First-principles data

La5PdAg2 in Pbam was studied in DFT-r2SCAN, where its reflectance at 450 nm equals 47 %, its reflectance at 550 nm equals 60 %, its reflectance at 633 nm equals 64 % and its reflectance at 650 nm equals 64 %.
the cubic CaSe(100)/trigonal CaMg2As2(10-11) heterojunction, lattice match 2 was studied in r2SCAN+rVV10 with HSE06 band edges, where its valence band discontinuity ΔEv (positive if higher in CaSe) equals -1.15 eV and its conduction band discontinuity ΔEc (positive if higher in CaSe) equals -0.150 eV.
InAl3BAs5 in R3m was studied in PET-OMat-S (machine-learned potential), where its softest optical mode frequency at q = 0 (negative if unstable) equals 37.06 cm-1.
Within DFT-PBEsol, Mo substituting for Nb (12-fold site) in Be2Nb3 in P4/mbm (1 in 18) is found to have a substitution energy E_sub of -0.3 eV.
Within DFT-r2SCAN, Mn2As in Pm is found to have a dNN(Mn–As) of 2.43 Å.
MgNi3O6 in Cmmm was studied in DFT-r2SCAN, where its volume equals 9 Å³ per atom.
Within DFT-r2SCAN, BaAg4Al in P-6m2 is found to have a volume of 22 Å³ per atom.
C10H12Br2CuN4O2 in P-1 (at 1 GPa) was studied in PET-OMat-S+D3(BJ) (machine-learned potential), where its softest optical mode frequency at q = 0 (negative if unstable) equals 48.94 cm-1.
Within DFT-PBEsol, Y3Sc2InN6 in C2/m (uniaxially strained by +2.4% along [010]) is found to have a volume of 13 Å³ per atom.
Within DFT-r2SCAN, HfV2Ga4 in I4/mmm is found to have a softest optical mode frequency at q = 0 (negative if unstable) of 102.8 cm-1.
C13H12CuN2O8 in P-1 was studied in r2SCAN+rVV10 shifted to the HSE06 gap, where its long-wavelength refractive index equals 1.72, its high-frequency dielectric constant equals 2.94, its refractive index at 589 nm equals 1.75, its long-wavelength birefringence equals 0.386, its double refraction for 589 nm light equals 0.419 and its reciprocal dispersive power equals 31.
Within DFT-r2SCAN, ordered In0.5Al0.5BN2 in Pm (uniaxially strained by -2.25% along [001]) is found to have a strain energy of 6.140 meV per atom and a uniaxial stress (tension positive) of -9.422 GPa.
Within DFT-r2SCAN, NaO2 in Pnnm is found to have a hole effective mass along a of 9.4 m0, a hole effective mass along the b axis of 12 m0 and a hole effective mass along the c axis of 28 m0.
Conduction electrons in PbC12N4H10Cl2 in P-1 was studied in HSE06 with spin–orbit coupling, where its Seebeck coefficient at 600 K and a carrier concentration of 1e+18 cm⁻³ equals -688 uV/K, its Seebeck coefficient at 600 K and a carrier concentration of 1e+19 cm⁻³ equals -490 uV/K, its Seebeck coefficient at 600 K and a carrier concentration of 1e+20 cm⁻³ equals -292 uV/K and its Seebeck coefficient at 600 K and a carrier concentration of 1e+21 cm⁻³ equals -94 uV/K.
Within r2SCAN+rVV10, Ta2PtSe4S2 in C2/m is found to have an ε2 at 0.5 eV excluding the intraband (Drude) term of 10, an ε2 at 0.75 eV excluding the intraband (Drude) term of 6.3, an ε2 at 1 eV excluding the intraband (Drude) term of 4.2, an ε2 at 1.25 eV excluding the intraband (Drude) term of 2.9, an ε2 at 1.5 eV excluding the intraband (Drude) term of 3.8 and an ε2 at 2 eV excluding the intraband (Drude) term of 5.6.
Within r2SCAN+rVV10, ordered K0.5Li0.5BeP in C2/m is found to have a volume of 17 Å³ per atom.
Within DFT-r2SCAN, the neutral Pt vacancy (VPt) in BaMg3Pt2 in C2/m is found to have a total magnetic moment change ΔM upon vacancy formation of 0.00 μ_B.
Within DFT (LDA), Y4Cu2ZnGa in R-3m is found to have a near-Fermi-level density of states (DOS, window half-width ≈ 0.4 eV) of 0.891 states/eV per atom.
Within r2SCAN+rVV10 with HSE06 band edges, Fe on Sr's site in rock-salt SrTe in Fm-3m (in the growth that favours it most) is found to have an E_form (EF at midgap) of 1.70 eV.
A neutral Te vacancy (site 2 of 2) in CdHgTe2 in P21/c (32-atom cell) was studied in GW (G0W0@r2SCAN), where its theoretical widest gap in the density of states around EF equals 1.369 eV and its theoretical highest occupied to lowest unoccupied eigenvalue gap equals 1.369 eV.
Within DFT-r2SCAN, MnCrVSe4 in Cm (for T = 300 K) is found to have a frequency at 50% cumulative lattice thermal conductivity for 100 nm grains of 65 cm-1 and a frequency at 90% cumulative lattice thermal conductivity for 100 nm grains of 130 cm-1.
Within DFT-r2SCAN, CaTiN2 in Pna21 is found to have a main component Vzz of the EFG tensor at Ca of -1.39 ×10²¹ V/m², a Ca quadrupolar asymmetry parameter ηQ of 0.89, a Ca quadrupolar coupling constant CQ (absolute value) of 1.37 MHz, a highest Ca NQR frequency of 0.269 MHz, a main component Vzz of the EFG tensor at Ti of 2.76 ×10²¹ V/m² and a Ti quadrupolar asymmetry parameter ηQ of 0.24.
Within DFT-r2SCAN, La6Si2Bi in Immm is found to have a saturation magnetisation μ_0M_s of 0.11 T and an electron spin polarisation at εF of 27 %.
Within r2SCAN+U, Cu3Mn3O8 in P43212 is found to have a theoretical energy band gap of 0.4 eV.